First-principles data

crystal & space group & functional & remark & result \\
\hline
SiGeO4 & C2 & MACE-MPA-0 (machine-learned potential) & - & cell volume 526.4 Å³; number of formula units Z 6 \\
L10 CoPt & #123 & MACE-MPA-0 (machine-learned potential) & - & cell volume (2 atoms) 27.05 Å³; volume per atom 13.53 Å³ \\
Zr$_3$NbC$_4$ & #65 & DFT (r2SCAN) & - & cell volume (16 atoms) 200.8 Å³ \\
Zn$_5$S$_2$Se$_2$Te & #119 & DFT (r2SCAN) & - & cell volume 449.8 Å³; number of formula units Z 2; volume per atom 22.49 Å³ \\
Ta5B3C & P63/mcm & DFT (r2SCAN) & - & cell volume 220.0 Å³; number of atoms in the cell 18 \\
3R-InAgO$_2$ & - & DFT-PBEsol & - & cell volume (hexagonal axes) 175.9 Å³; number of atoms in the cell 12 \\
Li$_5$Sb & #155 & PET-MAD-S 1.6 (machine-learned potential) & - & cell volume (hexagonal axes, 18 atoms) 328.5 Å³ \\
PtAuO$_2$ & #10 & DFT-PBEsol & - & cell volume 111.8 Å³; number of atoms in the cell 8 \\
NbZrCN & P4/mmm & DFT-PBEsol & - & cell volume 45.66 Å³; number of formula units Z 1 \\
chalcopyrite InGaP$_2$ & - & OFR2 & - & cell volume 361.0 Å³; number of formula units Z 4 \\
BaCaCdAs2 & Cmc21 & MACE-MPA-0 (machine-learned potential) & - & cell volume (20 atoms) 579.0 Å³ \\
HfZr$_2$O$_6$ & #8 & SevenNet-l3i5 (machine-learned potential) & - & cell volume (18 atoms) 253.2 Å³ \\
zinc-blende GaN & F-43m & DFT (r2SCAN) & - & cell volume (Z = 4) 91.56 Å³ \\
CoPt4Ni2Cu & P4mm & optPBE-vdW & - & cell volume 109.8 Å³; number of atoms in the cell 8; volume per atom 13.73 Å³ \\
Pb$_2$SnSeTe$_2$ & #8 & SG4 & - & cell volume 366.8 Å³; number of formula units Z 2 \\
AuAg2Sn4 & C2/m & SevenNet-0 (machine-learned potential) & doubtful: it relaxed to a cell whose proportions differ from the given one's by over 8% & cell volume (14 atoms) 336.3 Å³; volume per atom 24.02 Å³ \\
HfZrTi2Si4Ge4 & P2 & DFT (r2SCAN) & - & cell volume (12 atoms) 192.5 Å³ \\
YSc$_2$Ni$_3$ & #123 & DFT-PBEsol & - & cell volume 97.67 Å³; number of formula units Z 1; volume per atom 16.28 Å³ \\
D022-Mn$_3$Ge & #139 & DFT (r2SCAN) & - & cell volume (Z = 2) 110.7 Å³ \\
Ca$_2$SOCl$_2$ & #5 & r2SCAN+D3(BJ) & - & cell volume 267.7 Å³; number of formula units Z 2 \\
CrBrCl & Cmc21 & r2SCAN+rVV10 & - & cell volume 293.2 Å³; number of atoms in the cell 12 \\
SrCa$_5$O$_6$ & #12 & SevenNet-0 (machine-learned potential) & - & cell volume (Z = 2) 353.5 Å³ \\
LaCo & P63/mmc & MACE-MPA-0 (machine-learned potential) & - & cell volume (4 atoms) 89.76 Å³ \\
Lu$_2$ScInN$_4$ & #119 & DFT-PBEsol & - & cell volume 201.0 Å³; number of formula units Z 2; volume per atom 12.56 Å³ \\
Rh$_3$IrAl$_4$ & #123 & DFT-PBEsol & - & cell volume 105.5 Å³; number of formula units Z 1 \\
Tl3BSe2S & P21/m & r2SCAN+rVV10 & - & cell volume 370.2 Å³; number of atoms in the cell 14 \\
CoIr & #187 & DFT (r2SCAN) & - & cell volume 25.78 Å³; number of atoms in the cell 2; volume per atom 12.89 Å³ \\
TaRuFeTl & #216 & N12 & - & cell volume (Z = 4) 244.5 Å³ \\
molybdenum(VI) oxide & #63 & rev-vdW-DF2 & - & cell volume 203.6 Å³; number of atoms in the cell 16 \\
AgIn$_5$ & #123 & SevenNet-l3i5 (machine-learned potential) & - & cell volume (6 atoms) 154.0 Å³ \\
MoNi & #51 & vdW-DF3-opt1 & - & cell volume 50.93 Å³; number of formula units Z 2 \\
discandium carbide & #194 & DFT (LDA) & - & cell volume 102.8 Å³; number of formula units Z 2 \\